Q: What does DFT (PBEsol) give for ruthenium (Cmcm, No. 63)?
A: The unit cell volume (4 atoms) is 53.28 Å³.

Q: What does DFT (r2SCAN) give for Al3 Ru1 Y2 (R-3m, No. 166)?
A: The conventional cell volume (hexagonal axes) is 344.2 Å³ and the number of atoms in the cell is 18.

Task: estimate the DFT (r2SCAN) result for NbCu4 (R-3m).
Answer: unit-cell volume (hexagonal axes) 195.8 Å³ and number of atoms in the cell 15

Q: What does r2SCAN+rVV10 give for lithium hexafluoroantimonate (R-3, No. 148)?
A: The unit cell volume (hexagonal axes, Z = 3) is 288.7 Å³ and the volume per atom is 12.03 Å³.

Q: What does MACE-MPA-0 (machine-learned potential) give for cubic strontium stannate (Pm-3m, No. 221)?
A: The cell volume V is 69.38 Å³ and the number of atoms in the cell is 5.

Q: What does rev-vdW-DF2 give for I1 In1 Pb1 Te1 (C2/m, No. 12)?
A: The volume of the unit cell is 567.2 Å³ and the number of formula units Z is 4.

Task: estimate the PET-OMat-S (machine-learned potential) result for Al4 Co5 Pb1 (P4/mmm, No. 123).
Answer: volume of the conventional unit cell 128.4 Å³ and number of atoms in the cell 10

Task: estimate the DFT (PBE) result for PtAg (P4/mmm).
Answer: unit-cell volume (Z = 1) 33.19 Å³

Task: estimate the optB88-vdW result for Li1 Mg1 Pd1 Sn1 (F-43m, No. 216).
Answer: unit-cell volume 279.2 Å³ and number of formula units Z 4

Q: What does DFT (PBEsol) give for Ba2 O8 Sr4 Ti1 (I4/mmm, No. 139)?
A: The unit-cell volume (Z = 2) is 529.9 Å³.

Task: estimate the OFR2 result for Ba1 O8 P2 Pb2 (R3m, No. 160).
Answer: conventional cell volume (hexagonal axes) 540.9 Å³ and number of formula units Z 3

Q: What does OFR2 give for C1 Hf2 Te1 (P63/mmc, No. 194)?
A: The cell volume V (8 atoms) is 137.7 Å³.

Task: estimate the DFT (PBEsol) result for beryllium molybdate (F-43m, No. 216).
Answer: cell volume 473.4 Å³ and number of formula units Z 4

Q: What does HSEsol give for As1 In31 S16 Se32 (Cm, No. 8)?
A: The cell volume is 5242 Å³ and the number of formula units Z is 2.

Q: What does r2SCAN+rVV10 give for tetragonal silver iodide (P4/nmm, No. 129)?
A: The unit-cell volume (Z = 2) is 124.3 Å³.

Task: estimate the DFT (PBE) result for 1T-SnSe2 (P-3m1).
Answer: unit cell volume 91.11 Å³ and number of atoms in the cell 3

Q: What does DFT (r2SCAN) give for C1 Co2 Ga1 Pr2 (Immm, No. 71)?
A: The volume of the unit cell (12 atoms) is 222.5 Å³.

Task: estimate the DFT (r2SCAN) result for Ruddlesden-Popper Sr2HfO4 (I4/mmm).
Answer: unit cell volume (Z = 2) 213.2 Å³

Task: estimate the r2SCANh result for tetragonal silver indium sulfide.
Answer: volume of the unit cell (Z = 4) 393.1 Å³

Q: What does PET-OMAD-S (machine-learned potential) give for lonsdaleite germanium?
A: The conventional cell volume (4 atoms) is 91.07 Å³.

Q: What does DFT (PBE) give for Bi1 Hf5 Mn2 (I4/mcm, No. 140)?
A: The cell volume is 653.8 Å³, the number of atoms in the cell is 32 and the volume per atom is 20.43 Å³.

Q: What does DFT (PBE) give for Be2 Ru1 (P-62m, No. 189)?
A: The conventional cell volume (Z = 3) is 95.76 Å³.

Task: estimate the hybrid DFT (HSE06) result for Hg1 Mg1 Te3 Zn1 (Cm, No. 8).
Answer: cell volume (Z = 2) 391.2 Å³

Q: What does DFT (r2SCAN) give for O6 Rh1 Ru1 Tc1 (P42nm, No. 102)?
A: The volume of the conventional unit cell (Z = 2) is 191.2 Å³.